Q: What does r²SCAN with HSE06 band edges give for crystalline TaWN2 on amorphous Al2O3 with 2 O/nm² between them (remark: a learned potential made the glass; doubtful)?
A: The p-SBH is 2.789 eV.

Q: What does r²SCAN+U give for tetragonal MnOF [P41212] (at a temperature of 300 K)?
A: The lattice thermal conductivity (κl) along [100] is 10 W/(m·K), the lattice contribution to the b-axis thermal conductivity is 10 W/(m·K) and the lattice thermal conductivity along the c axis is 15 W/(m·K).

Task: estimate the HSE06 result for tetragonal FeCuTeO6 [P42nm].
Answer: maximum magnitude of the atomic-sphere moment μ(Fe) 4.01 μ_B and maximum magnitude of the atomic-sphere moment μ(Cu) 1.11 μ_B

Task: estimate the LDA result for tetragonal PdSrP [I41md] (remark: doubtful: it includes the strain energy of another functional's geometry).
Answer: ΔHf -1.09 eV atom⁻¹

Task: estimate the r²SCAN result for cubic ZrNpRb2O6 [Fm-3m].
Answer: mean atomic volume 14.9 Å3/atom

Q: What does r²SCAN give for hexagonal NaRb2P [P63/mmc] (-0.75% (0001) biaxial strain)?
A: The frequency of the lowest Γ-point optical mode (negative values denote imaginary frequencies) is 50.94 cm-1.

Q: What does r²SCAN give for hexagonal Pt13Ni2La3 [P6/mmm]?
A: The magnitude of ms(Ni) with SOC is 0.31 μ_B and the total spin magnetic moment with spin-orbit coupling is 0.52 μB per formula unit.

Q: What does r²SCAN give for rhombohedral chromium(III) carbodiimide [R-3c]?
A: The bulk modulus is 107 GPa.